DFT results

| formula | symmetry | system | method | remark | result | experiment |
|---|---|---|---|---|---|---|
| Ag$_2$MgSnSe$_4$ | I$\bar{4}$2m | - | r²SCAN+rVV10 | - | volumetric mass density 5.19 g/cm3; energy relative to the most stable decomposition products 32 meV atom⁻¹; cohesion energy 3.35 eV per atom | - |
| a-As$_{32}$Sb$_{31}$Te$_{37}$ (at.%) | - | - | r²SCAN+rVV10 | a learned potential made the glass | specific mass 5.66 g/cm3 | - |
| Mg$_2$GeSiN$_4$ | Pmn2$_1$ | - | DFT-r2SCAN | - | volumetric mass density 3.83 g/cm3; energy relative to the most stable decomposition products 55 meV atom⁻¹; cohesion energy 4.89 eV per atom | - |
| Ba$_4$OSe$_3$ | R$\bar{3}$m | - | DFT-r2SCAN | - | volumetric mass density 5.175 g/cm3; average nearest-neighbour interatomic distance 3.148 Å; a-axis lattice constant 4.482 Å; lattice parameter c 44.40 Å; average distance from the O site to its 6 nearest neighbors 2.949 Å | - |
| Y$_4$HfN$_3$Cl$_4$ | R$\bar{3}$m | - | r²SCAN+D4 | - | volumetric mass density 5.31 g/cm3; density of states at the Fermi level 0.194 per eV per atom | - |
| Ca$_5$Au$_4$Mg | P4/mmm | - | DFT-r2SCAN | - | volumetric mass density 6.718 g/cm3; average nearest-neighbour interatomic distance 3.145 Å; a-axis lattice constant 3.649 Å; average distance from the Mg site to its 14 nearest neighbors 3.601 Å | - |
| a-In$_2$O$_3$–Al$_2$O$_3$–Ga$_2$O$_3$–SnO$_2$ (31.6 mol% In$_2$O$_3$, 22.8 mol% Al$_2$O$_3$, 21.1 mol% Ga$_2$O$_3$, 24.6 mol% SnO$_2$) | - | - | r²SCAN+rVV10 | a learned potential made the glass | specific mass 5.64 g/cm3 | - |
| Ru3P4 | Pnma | - | r²SCAN+rVV10 | - | volumetric mass density 6.99 g/cm3; energy relative to the most stable decomposition products 107 meV atom⁻¹; cohesion energy 5.45 eV per atom; density of states at the Fermi level 0.30 per eV per atom | - |
| Ti$_2$InN | P6$_3$/mmc | - | r²SCAN+rVV10 | - | volumetric mass density 6.58 g/cm3; energy relative to the most stable decomposition products -54 meV atom⁻¹; cohesion energy 5.58 eV per atom; density of states at the Fermi level 0.53 per eV per atom | density = 6.54 g/cm³ (hexagonal, X-ray density) |
| Ga2GeO5 | P21/c | no spin | DFT-r2SCAN | - | volumetric mass density 5.74 g/cm3; cohesion energy 4.94 eV per atom | Ga2GeO5 (Pnnm): density = 4.98 g/cm³ |
| calcium iridate | R$\bar{3}$c | - | DFT-r2SCAN | - | volumetric mass density 8.09 g/cm3 | - |
| Bi$_{25}$RuO$_{40}$ | R3 | - | DFT-r2SCAN | - | volumetric mass density 9.00 g/cm3; energy relative to the most stable decomposition products 45 meV atom⁻¹; cohesion energy 3.91 eV per atom | - |
| HfOS | P213 | - | r²SCAN+D4 | - | volumetric mass density 8.26 g/cm3; energy relative to the most stable decomposition products -14 meV atom⁻¹ | - |
| Nb$_2$Ag | Fmmm | - | DFT-r2SCAN | - | volumetric mass density 9.234 g/cm3; average nearest-neighbour interatomic distance 2.776 Å; a-axis lattice constant 3.448 Å; cell parameter along the b axis 4.352 Å; lattice parameter c 14.08 Å; average distance from the Nb site to its 14 nearest neighbors 3.025 Å | - |
| Pt$_2$Cu$_2$Au | Cmmm | - | DFT-r2SCAN | - | volumetric mass density 16.3 g/cm3 | - |
| LiMg3Be7BN8 | P3m1 | - | DFT-HSE06 | - | volumetric mass density 3.02 g/cm3; energy relative to the most stable decomposition products 37 meV atom⁻¹ | - |
| V3Se2 | I4/mmm | - | r²SCAN+rVV10 | - | volumetric mass density 6.294 g/cm3; average nearest-neighbour interatomic distance 2.541 Å; a-axis lattice constant 3.158 Å; lattice parameter c 16.44 Å; average distance from the Se site to its 5 nearest neighbors 2.541 Å | - |
| A15 Cr$_3$Pt | Pm$\bar{3}$n | - | DFT-r2SCAN | - | volumetric mass density 11.70 g/cm3; average nearest-neighbour interatomic distance 2.387 Å; a-axis lattice constant 4.637 Å; average distance from the Pt site to its 12 nearest neighbors 2.592 Å | a = 4.706 Å (A15) |
| GaSnTaS$_5$ | P$\bar{1}$ | - | r²SCAN+rVV10 | - | volumetric mass density 4.89 g/cm3; energy relative to the most stable decomposition products 52 meV atom⁻¹; cohesion energy 4.60 eV per atom | - |
| SrPtCuGa$_2$ | P4/nmm | - | DFT-r2SCAN | - | volumetric mass density 8.34 g/cm3 | - |
| amorphous As27Sb23Si18Te32 | - | - | r²SCAN+rVV10 | a learned potential made the glass | gravimetric density 5.043 g/cm3; E-modulus 24.815 GPa; average coordination number 2.910; average bond length 2.622 Å; E$_{form}$ 0.052 eV per atom | - |
| ordered Sr$_3$As$_{1.5}$P$_{0.5}$ | Cm | - | DFT-PBEsol | - | volumetric mass density 4.181 g/cm3; average nearest-neighbour interatomic distance 3.098 Å; a-axis lattice constant 16.11 Å; cell parameter along the b axis 5.175 Å; lattice parameter c 8.960 Å; lattice angle β of the conventional cell 123.8 degrees | - |
| amorphous Al65Ta28Hf7 oxide | - | - | r²SCAN+rVV10 | a learned potential made the glass | gravimetric density 5.286 g/cm3; E-modulus 120.475 GPa; mean cation coordination number 4.948; average bond length 1.879 Å; E$_{form}$ -3.175 eV per atom | - |
| fcc calcium | Fm$\bar{3}$m | spin-restricted | DFT-r2SCAN | - | volumetric mass density 1.54 g/cm3; density of states at the Fermi level 1.245 per eV per atom | Ca (fcc, Fm-3m): density = 1.6 g/cm³ |
| LaGeBi | Cmcm | - | DFT (LDA) | - | volumetric mass density 8.67 g/cm3; energy relative to the most stable decomposition products 7 meV atom⁻¹; density of states at the Fermi level 0.32 per eV per atom | - |
| In$_3$SeS$_3$ | I$\bar{4}$3m | - | DFT-r2SCAN | - | volumetric mass density 5.30 g/cm3; energy relative to the most stable decomposition products 72 meV atom⁻¹; cohesion energy 3.32 eV per atom; density of states at the Fermi level 0.27 per eV per atom | - |
| scandia | R$\bar{3}$c | - | r²SCAN+U | - | volumetric mass density 3.92 g/cm3 | Sc2O3 (body-centred cubic, Ia-3): density = 3.864 g/cm³ |
| a-SiO$_2$–La$_2$O$_3$–P$_2$O$_5$ (66.7 mol% SiO$_2$, 26 mol% La$_2$O$_3$, 7.3 mol% P$_2$O$_5$) | - | - | r²SCAN+rVV10 | a learned potential made the glass | specific mass 4.17 g/cm3 | - |
| a-HfO$_2$–ZrO$_2$–Al$_2$O$_3$ (45.6 mol% HfO$_2$, 43.3 mol% ZrO$_2$, 11.1 mol% Al$_2$O$_3$) | - | - | r²SCAN+rVV10 | a learned potential made the glass | specific mass 6.86 g/cm3 | - |
| a-Si$_{0.67}$Al$_{0.28}$Sr$_{0.05}$O$_{0.62}$N$_{0.79}$ | - | - | r²SCAN+rVV10 | a learned potential made the glass | gravimetric density 3.033 g/cm3; E-modulus 167.356 GPa; mean cation coordination number 4.225; average bond length 1.839 Å; E$_{form}$ -1.930 eV per atom | - |
| amorphous Si85Al15 oxide | - | - | r²SCAN+rVV10 | a learned potential made the glass | specific mass 2.34 g/cm3 | - |
| Sb2Te | C2/m | - | rev-vdW-DF2 | - | volumetric mass density 6.40 g/cm3; density of states at the Fermi level 0.26 per eV per atom | - |